compound, space group, method, result
Sc2InGaO6, P-6m2, SevenNet-0 (machine-learned potential), unit-cell volume (10 atoms) 123.9 Å³
Sc4NiAu2Ga, R-3m, SG4, unit cell volume (hexagonal axes) 431.9 Å³; number of atoms in the cell 24
SmPd2Al3, P6/mmm, GGA-PBE, unit cell volume 108.7 Å³; number of atoms in the cell 6
HfZn, P4/nmm, r²SCAN, conventional cell volume 71.82 Å³; number of formula units Z 2; volume per atom 17.96 Å³
aluminum thiophosphate (AlPS4), P-1, r2SCAN+rVV10, unit-cell volume 263.5 Å³; number of formula units Z 2
Hg3ZnS2Te2, Amm2, WC, volume of the conventional unit cell 450.9 Å³; number of formula units Z 2
BiTe2, C2/m, r2SCAN+rVV10, unit cell volume 841.8 Å³; number of atoms in the cell 24
Zn2AlO2(AsO4), Cmcm, r2SCAN+rVV10, unit-cell volume (80 atoms) 835.2 Å³
hcp Co, P63/mmc, r²SCAN, volume of the unit cell (2 atoms) 21.25 Å³
GeSiSe4, I-4c2, r2SCAN+rVV10, unit cell volume 2595 Å³; number of formula units Z 16
TaO(AsO4), P4/n, HSE06, conventional cell volume (Z = 2) 176.8 Å³
AuCu3-type LaPd3, -, r²SCAN, unit cell volume (Z = 1) 74.27 Å³